First-principles data

r2SCAN predicts that rock-salt ZrN [Fm-3m] has a resistivity–mean free path product of 6.7 10⁻¹⁶ Ω m², a ρ × λ (best axis) of 6.7 10⁻¹⁶ Ω m², a resistivity–mean free path product along the least favorable axis of 6.7 10⁻¹⁶ Ω m² and a transport spin polarisation Pt (negative for minority spin) of 0.00 %.